DFT results

Crystal	Space group	System	Method	Remark	Result	expt.
In2Se3-tet on SnS2	-	-	r²SCAN+rVV10 with HSE06 band edges	-	ΔE_c (In2Se3-tet relative to SnS2) 0.914 eV	-
Na2Mg(SeO4)2·2H2O	P-1, #2	-	r2SCAN	-	rms atomic displacement of sodium per Cartesian direction at 298 K 0.149 Å; rms atomic displacement of magnesium per Cartesian direction at 298 K 0.097 Å; rms atomic displacement of hydrogen per Cartesian direction at 298 K 0.164 Å; rms atomic displacement of selenium per Cartesian direction at 298 K 0.089 Å; rms atomic displacement of oxygen per Cartesian direction at 298 K 0.117 Å	-
Pd6GaGe	P4/mmm, #123	-	r2SCAN	-	unscreened free-carrier plasma energy ħω_p 3.69 eV; lowest principal unscreened plasma frequency 3.59 eV; Q_LSP (−ε′/ε″) at 633 nm 0.05; fraction of incident sunlight absorbed by an opaque specimen 37 %; fraction of daylight transmitted by a 10-nm-thick film 12 %; spectral width of the hyperbolic regime 0.00 eV	-
MgZn3Se4	I-42m	-	HISS	-	calculated largest gap near E_F 3.135 eV; calculated gap between the highest occupied and lowest unoccupied levels 3.135 eV	-
C6H8CdI2N4(100)	C2/c, #15	outermost layer H, subsurface C, from the bulk band edges	r²SCAN+rVV10	-	surface EA 1.07 eV	-
Ca2MnSbO6	P-1	-	r²SCAN+U	-	effective hole mass 8° away from the [110] direction 0.64 m0; effective hole mass 9° away from the [1−1−1] direction 2.4 m0; effective hole mass 4° away from the [1−11] direction 2.5 m0	-
Hf3Mn2In	Cmmm, #65	at the lattice parameters of Hf3Ti2In	HSE06	-	wavenumber of the lowest-lying optical phonon at the Brillouin zone centre (negative if imaginary) 88.74 cm⁻¹	-
Cr3PtN	P-4m2	-	OFR2	-	formation energy -0.44 eV/atom	-
Ca3Sc2S5	R-3m, #166	-	r²SCAN+rVV10, from the Fermi surface	-	average unscreened plasma frequency 3.47 eV	-
K6CuSi2O8	P-1, #2	-	r²SCAN and HSE06	-	highest longitudinal-optic (LO) polar mode frequency 993 cm⁻¹	-
film of NbIr(110) on Li3P(10-10)	-	-	r²SCAN+rVV10	-	shortest interatomic distance across the interface 2.47 Å; dipole potential step across the interface 2.63 eV	-
FeRhIr2	P4/mmm	-	r2SCAN	-	Fe 3d electron count per atom (filled states) 6.5; Fe 3d-band center vs. E_F (occupied states) -3.57 eV; Rh 4d electron count per atom (filled states) 8.1; Rh 4d-band center vs. E_F (occupied states) -3.24 eV; Ir 5d electron count per atom (filled states) 7.9; Ir 5d-band center vs. E_F (occupied states) -3.56 eV	-
K2Pd3PtSe6	R-3m, #166	-	r²SCAN+rVV10	-	m_e* 0.61 m0	-
ZrTiGe2Si2	C2, #5	-	OFR2	doubtful: it includes the strain energy of another functional's geometry	formation energy -0.46 eV/atom	-
Gd2Rh2Cd	Immm, #71	-	r2SCAN	-	interband ε_2 averaged over 800–2500 nm 30	-
La6Sn2NF	Fm-3m, #225	-	r²SCAN+rVV10	-	plasma energy ħω_p 4.21 eV; root-mean-square Fermi velocity 4.44 ×10⁵ m/s; ρλ 12.8 ×10⁻¹⁶ Ω m²	-
cadmium orthotellurate	R-3, #148	valence-band holes	r²SCAN with spin–orbit coupling	The undoped crystal's own electrons and holes change the coefficient by 10 μV/K or more up to 10¹⁸ per cm³ at 900 K, and the second set's often at heavier doping and lower temperature too. Those values hang on the gap, and on giving electrons and holes the same relaxation time. r2SCAN usually makes a gap too narrow. HSE06 gives these bands a gap of 2.44 eV	peak relaxation-time-normalized power factor at room temperature 24 ×10¹⁰ W/(m K² s); peak relaxation-time-normalized power factor at 600 K 31 ×10¹⁰ W/(m K² s); peak relaxation-time-normalized power factor at 900 K 33 ×10¹⁰ W/(m K² s)	-
Cs3Er(AsO4)2	P-3m1	-	r2SCAN	-	formation energy -2.22 eV/atom	-
Sr2ZnIrO6	I4/m, #87	-	HSE06	-	calculated band gap E_g 1.74 eV	-
Ni3AuInBi(11-20)	P3m1, #156	thickness t = 6.6 Å	r2SCAN	-	density of states N(E) averaged over approximately E_F ± 0.2 eV 0.688 states/eV per atom	-
ZnPd2In	Fm-3m, #225	-	optB88-vdW	-	volume per atom 16.5 Å³ per atom	-
BaPtAgSn2	P4/nmm	-	r2SCAN	-	Sn 5s electron count per atom (filled states) 1.6; Sn 5s-band center vs. E_F (occupied states) -7.34 eV; Sn 5p electron count per atom (filled states) 3.1; Sn 5p-band center vs. E_F (occupied states) -2.57 eV	-
HfSiO4	F-43m	-1.2% uniaxial strain along [110]	r2SCAN	-	calculated band gap E_g 5.33 eV	unstrained HfSiO4 (amorphous): band gap 6.0 eV
copper(II) selenide	P63/mmc, #194	-	HSE06+D3	-	calculated band gap E_g 0.00 eV	-